Calculated properties

* NiSi64 (R-3m, rhombohedral), In_Ni defect: the study of a defect (r²SCAN, against HSE06's band edges) defect formation energy at mid-gap under the most favorable growth conditions 2.61 eV
* ordered GaSb0.75As0.25 (P-43m, cubic), Mn_i defect: the study of a defect (r²SCAN+rVV10, against HSE06's band edges) defect formation energy at mid-gap under the most favorable growth conditions 1.47 eV, formation energy of the interstitial with the Fermi level at midgap, referenced to the pure element 1.18 eV
* α-Al2O3 (R-3c), Fe on Al's site: the study of a defect (r²SCAN, against HSE06's band edges) defect formation energy at mid-gap under the most favorable growth conditions 0.70 eV
* Ga4SnO8 (C2/m, monoclinic), Fe_i defect: the study of a defect (r²SCAN, against HSE06's band edges) defect formation energy at mid-gap under the most favorable growth conditions -0.72 eV, formation energy of the interstitial with the Fermi level at midgap, referenced to the pure element -0.81 eV
* Ag2HgGeTe2Se2 (C2), Zn on Hg's site: the study of a defect (r²SCAN+rVV10, against HSE06's band edges) defect formation energy at mid-gap under the most favorable growth conditions 0.36 eV
* AgC2N3 (P3121, trigonal), O_i defect: the study of a defect (r²SCAN+rVV10, against HSE06's band edges) defect formation energy at mid-gap under the most favorable growth conditions 2.19 eV, formation energy of the interstitial with the Fermi level at midgap, referenced to the pure element 0.12 eV
* GeSe2 (Fdd2, orthorhombic), Na_i defect: the study of a defect (r²SCAN, against HSE06's band edges, with one trapped carrier's self-interaction removed) defect formation energy at mid-gap under the most favorable growth conditions 0.01 eV, formation energy of the interstitial with the Fermi level at midgap, referenced to the pure element -2.12 eV
* Cd3BeO4 (Pmn21), K on Cd's site: the study of a defect (r²SCAN, against HSE06's band edges, with one trapped carrier's self-interaction removed) defect formation energy at mid-gap under the most favorable growth conditions 1.47 eV, formation energy of the defect on its preferred site (Fermi level at midgap, most favourable chemical potentials) 1.47 eV
* ordered Mg0.2Zn0.8Te (P3m1, trigonal), Au_Mg defect: the study of a defect (r²SCAN+rVV10, against HSE06's band edges, with one trapped carrier's self-interaction removed) defect formation energy at mid-gap under the most favorable growth conditions 0.30 eV
* T2-MgAl2C2, Be_Al defect: the study of a defect (r²SCAN+rVV10, against HSE06's band edges) defect formation energy at mid-gap under the most favorable growth conditions 0.46 eV
* Cu2ZnSnS4 (I-42m, tetragonal), Ag_i defect: the study of a defect (r²SCAN, against HSE06's band edges) defect formation energy at mid-gap under the most favorable growth conditions 1.93 eV, formation energy of the interstitial with the Fermi level at midgap, referenced to the pure element 1.93 eV
* CdZn2Se3 (Cc), Na on Zn's site: the study of a defect (r²SCAN+rVV10, against HSE06's band edges) defect formation energy at mid-gap under the most favorable growth conditions 0.65 eV
* Bi3SbTe6 (R-3m), interstitial Fe: the study of a defect (r²SCAN+rVV10, against HSE06's band edges) defect formation energy at mid-gap under the most favorable growth conditions 1.18 eV, formation energy of the interstitial with the Fermi level at midgap, referenced to the pure element 1.18 eV